Simulation summary

At the revPBE level, the Mg-Ag compound MgAg (Pm-3m) shows a conventional cell volume of 38.46 Å³ and a number of atoms in the cell of 2.
At the r2SCAN meta-GGA level, magnesium cadmium sulfide (MgCdS<sub>2</sub>) (R-3m) shows a conventional cell volume (hexagonal axes) of 289.9 Å³ and a number of formula units Z of 3.